- Ba6Rh2PdAu (R3): r²SCAN N_5d(E$_F$) of Ba in states/(eV·Ba atom) 0.65, N_4d(E$_F$) of Rh in states/(eV·Rh atom) 0.20, N_4d(E$_F$) of Pd in states/(eV·Pd atom) 0.058, N_5d(E$_F$) of Au in states/(eV·Au atom) 0.024
- hexagonal Y$_6$MnSb$_2$ (P$\bar{6}$2m, No. 189): r2SCAN+rVV10 N_4d(E$_F$) of Y in states/(eV·Y atom) 0.39, N_3d(E$_F$) of Mn in states/(eV·Mn atom) 0.12, N_5s(E$_F$) of Sb in states/(eV·Sb atom) 0.002, N_5p(E$_F$) of Sb in states/(eV·Sb atom) 0.043
- FeCo2Zn (P4/mmm): r²SCAN N_3d(E$_F$) of Fe in states/(eV·Fe atom) 0.12, N_3d(E$_F$) of Co in states/(eV·Co atom) 0.54, N_3d(E$_F$) of Zn in states/(eV·Zn atom) 0.020
- La4PNTe2 (P2/m): r2SCAN+rVV10 N_5d(E$_F$) of La in states/(eV·La atom) 0.66, N_4f(E$_F$) of La in states/(eV·La atom) 0.081, N_3p(E$_F$) of P in states/(eV·P atom) 0.064, N_2p(E$_F$) of N in states/(eV·N atom) 0.042, N_5s(E$_F$) of Te in states/(eV·Te atom) 0.002, N_5p(E$_F$) of Te in states/(eV·Te atom) 0.085